Calculated properties

Al4AgNi2Co [P4/mmm], neutral aluminum antisite on the cobalt site, 32-atom cell by DFT-r2SCAN -> density of states within about 0.4 eV of the Fermi level 0.313 states/eV per atom, spin polarisation near the Fermi level -18.54 %, net spin moment of the cell 2.907 μB, largest spin moment on one atom 0.962 μB
Pt4PdS8 [R-3m], neutral S vacancy (3-fold site), 26-atom cell by DFT-PBEsol -> density of states within about 0.4 eV of the Fermi level 0.345 states/eV per atom
Al3Fe5 [Im-3m], silicon on the aluminum site, 1 in 12 by DFT-r2SCAN (remark: doubtful: the cells may differ in a second way, such as a distortion that only some of them made, so their differences needn't come from the stated change) -> density of states within about 0.4 eV of the Fermi level 0.693 states/eV per atom, spin polarisation near the Fermi level -46.10 %, net spin moment of the cell 47.38 μB, largest spin moment on one atom 2.751 μB
ordered Hf0.5Zr0.5SeTe [P-3m1] by rVV10 -> density of states within about 0.4 eV of the Fermi level 0.239 states/eV per atom
niobium diboride (NbB2) [R-3m] by rSCAN -> density of states within about 0.4 eV of the Fermi level 0.139 states/eV per atom
Rh4Mg8Ca [C2/m], neutral rhodium monovacancy, 26-atom cell by HSEsol -> density of states within about 0.4 eV of the Fermi level 0.340 states/eV per atom
Cr6PdPtN2 [Fm-3m] by DFT-HSE06 -> density of states within about 0.4 eV of the Fermi level 0.588 states/eV per atom, shear modulus (Hill average) 195.8 GPa, Young's modulus (Hill average) 478.1 GPa, highest zone-centre vibration of the computed cell 727.9 cm⁻¹, Poisson's ratio (Hill average) 0.221, longitudinal speed of sound in a polycrystal 7.482 km/s
Ta7BiGa4C4 [P-3m1], far pair by TM -> density of states within about 0.4 eV of the Fermi level 0.398 states/eV per atom
Al3Pd2La [P6/mmm], neutral palladium antisite on the aluminum site, 36-atom cell by DFT-PBEsol -> density of states within about 0.4 eV of the Fermi level 0.523 states/eV per atom
Al4In2N3As3 [P3m1], +4.5% shear strain between [0001] and [1-100] by DFT-r2SCAN -> density of states within about 0.4 eV of the Fermi level 0.070 states/eV per atom, energy relative to the unstrained cell 4.064 meV/atom, shear stress 1.633 GPa
SrMgPd2Si2 [P-3m1] by LAK -> density of states within about 0.4 eV of the Fermi level 0.374 states/eV per atom
NbRb2Br2I4 [C2/m], selenium on the iodine site (3-fold site), 1 in 16 by DFT-HSE06 -> density of states within about 0.4 eV of the Fermi level 0.281 states/eV per atom
Ag2Cu3Al8 [Cmmm], In substituting for Ag, 1 in 4 by SCAN+rVV10 -> density of states within about 0.4 eV of the Fermi level 0.276 states/eV per atom
NbTiZrN3 [P312] by DFT-PBEsol -> density of states within about 0.4 eV of the Fermi level 0.518 states/eV per atom, shear modulus (Hill average) 168.5 GPa, Young's modulus (Hill average) 420.8 GPa, elastic constant C11 475.7 GPa, elastic constant C12 131.5 GPa, elastic constant C13 179.1 GPa
PtSiGe [P4/mmm] by DFT-PBEsol -> density of states within about 0.4 eV of the Fermi level 0.357 states/eV per atom
Ga4NAs3 [Amm2], neutral Ga interstitial, 32-atom cell by DFT-PBEsol -> density of states within about 0.4 eV of the Fermi level 0.105 states/eV per atom
TaHfS2Se2 [P2/m] by HSE06+D3(BJ) -> density of states within about 0.4 eV of the Fermi level 0.280 states/eV per atom
AgIrCa2N [P4/mmm] by DFT-HSE06 -> density of states within about 0.4 eV of the Fermi level 0.341 states/eV per atom
Cu9In2Ge [P4/mmm] by DFT-HSE06 -> density of states within about 0.4 eV of the Fermi level 0.256 states/eV per atom
In6AsSb5 [P4mm], neutral Sb vacancy (site 1 of 5), 24-atom cell by DFT (LDA) -> density of states within about 0.4 eV of the Fermi level 0.447 states/eV per atom
GaRh3CaGe [P-6m2] by OFR2 -> density of states within about 0.4 eV of the Fermi level 0.470 states/eV per atom
Mn5Si3-type Zr5Si3 [P6_3/mcm] by SCAN+rVV10 -> density of states within about 0.4 eV of the Fermi level 0.487 states/eV per atom
Cd2Zr4O [P-1] by LDA (VWN) -> density of states within about 0.4 eV of the Fermi level 0.837 states/eV per atom
MnSeO5 [C2/c] by DFT-PBEsol -> density of states within about 0.4 eV of the Fermi level 0.274 states/eV per atom, spin polarisation near the Fermi level 30.69 %, largest spin moment on one atom 2.480 μB